formula & space group & case & theory & result \\
\hline
Sr4MgZn2 & No. 166 & - & DFT-r2SCAN & unscreened plasma energy of free electrons 2.49 eV; lowest plasmon 8.91 eV; plasmonic quality −ε1/ε2 at 633 nm 0.51; sunlight absorbed by an opaque piece 37 %; daylight through a 10 nm film 46 %; width of hyperbolic range 0.00 eV \\
CaCdO2 & Pnma & (102) surface & DFT-r2SCAN & surface ionization energy 4.17 eV \\
V2S & No. 129 & - & DFT-r2SCAN & shear modulus 50 GPa; Young's modulus 119 GPa \\
4H-SiC & No. 186 & migration of the N interstitial, q=0, unpaired electrons: 1 & DFT-r2SCAN & migration barrier (within the (0 0 1) plane) 2.44 eV; upper bound on the migration barrier (in all three dimensions) 3.08 eV \\